{"compound": "Ti2MoAl", "space_group": "P4/mmm", "method": "PET-OMat-S (machine-learned potential)", "volume [Å³ per atom]": 16.2}
{"compound": "KLaZr2O6", "space_group": "P4/mmm", "method": "revTPSS", "volume [Å³ per atom]": 14.2}
{"compound": "NaLi3O2", "space_group": "P-4m2", "method": "PBEsol", "volume [Å³ per atom]": 9.7}
{"compound": "Au3Al", "space_group": "R-3m", "method": "r2SCAN", "volume [Å³ per atom]": 17.3}